{"compound": "Pr5C2Br9", "space_group": "P21/c", "method": "r2SCAN+rVV10", "mean Bader charge (Pr) [e]": 1.88, "mean Bader charge (C) [e]": -1.37, "mean Bader charge (Br) [e]": -0.74}
{"compound": "Cu14ZnSi", "space_group": "Amm2", "method": "DFT-r2SCAN", "mean Bader charge (Cu) [e]": -0.02, "mean Bader charge (Zn) [e]": 0.24, "mean Bader charge (Si) [e]": -0.01}
{"compound": "scandium zirconium phosphide (Sc3ZrP4)", "space_group": "Cmmm", "method": "DFT-r2SCAN", "mean Bader charge (Sc) [e]": 1.69, "mean Bader charge (Zr) [e]": 1.85, "mean Bader charge (P) [e]": -1.73}
{"compound": "AcMg2Au intermetallic", "space_group": "Cmcm", "method": "DFT-r2SCAN", "mean Bader charge (Ac) [e]": 1.27, "mean Bader charge (Mg) [e]": 0.95, "mean Bader charge (Au) [e]": -3.17}
{"compound": "mu-phase Ta7Fe6", "method": "DFT-r2SCAN", "mean Bader charge (Ta) [e]": 0.48, "mean Bader charge (Fe) [e]": -0.56}
{"compound": "Cr4Ni15Ga intermetallic", "space_group": "P4/mmm", "method": "DFT-r2SCAN", "mean Bader charge (Cr) [e]": 0.85, "mean Bader charge (Ni) [e]": -0.26, "mean Bader charge (Ga) [e]": 0.44}
{"compound": "cobalt palladium platinum silicide (Co2PdPtSi2)", "space_group": "P4mm", "method": "DFT-r2SCAN", "mean Bader charge (Co) [e]": -0.30, "mean Bader charge (Pd) [e]": -0.29, "mean Bader charge (Pt) [e]": -0.79, "mean Bader charge (Si) [e]": 0.84}
{"compound": "magnesium zirconium titanium carbide (Mg2Zr3TiC2)", "space_group": "P3m1", "method": "DFT-r2SCAN", "mean Bader charge (Mg) [e]": 0.61, "mean Bader charge (Zr) [e]": 0.99, "mean Bader charge (Ti) [e]": 0.81, "mean Bader charge (C) [e]": -2.49}
{"compound": "Ti2MoSn intermetallic", "space_group": "P4/mmm", "method": "DFT-r2SCAN", "mean Bader charge (Ti) [e]": 1.06, "mean Bader charge (Mo) [e]": -1.07, "mean Bader charge (Sn) [e]": -1.05}
{"compound": "BaTi4(PO4)6", "space_group": "R-3", "method": "DFT-r2SCAN", "mean Bader charge (Ba) [e]": 1.70, "mean Bader charge (Ti) [e]": 2.47, "mean Bader charge (P) [e]": 3.91, "mean Bader charge (O) [e]": -1.46}
{"compound": "barium platinum phosphide (BaPt3P3)", "space_group": "Pm-3n", "method": "DFT-r2SCAN", "mean Bader charge (Ba) [e]": 1.42, "mean Bader charge (Pt) [e]": -0.53, "mean Bader charge (P) [e]": 0.06}
{"compound": "VIr2Pt", "space_group": "P4/mmm", "method": "DFT-r2SCAN", "mean Bader charge (V) [e]": 1.40, "mean Bader charge (Ir) [e]": -0.42, "mean Bader charge (Pt) [e]": -0.56}
{"compound": "rubidium cadmium thorium selenide (Rb2CdThSe4)", "space_group": "P2/m", "method": "r2SCAN+rVV10", "mean Bader charge (Rb) [e]": 0.79, "mean Bader charge (Cd) [e]": 0.90, "mean Bader charge (Th) [e]": 2.26, "mean Bader charge (Se) [e]": -1.18}
{"compound": "barium calcium plutonium oxide (Ba2CaPuO6)", "space_group": "C2/m", "method": "r2SCAN+U", "mean Bader charge (Ba) [e]": 1.59, "mean Bader charge (Ca) [e]": 1.58, "mean Bader charge (Pu) [e]": 2.62, "mean Bader charge (O) [e]": -1.23}
{"compound": "La2Mg17 intermetallic", "space_group": "P6_3/mmc", "method": "DFT-r2SCAN", "mean Bader charge (La) [e]": 1.13}
{"compound": "potassium vanadium phosphide (K6VP4)", "space_group": "P6_3mc", "method": "r2SCAN+rVV10", "mean Bader charge (K) [e]": 0.75, "mean Bader charge (V) [e]": 1.28, "mean Bader charge (P) [e]": -1.45}